Calculated properties

Task: estimate the PBEsol on HSE06 bands result for conduction electrons in chalcopyrite GaAgS2 (space group I-42d, #122).
Answer: 300 K effective mass for conductivity in the a direction 0.21 m_0 and inertial (conductivity) effective mass parallel to c at 300 K 0.19 m_0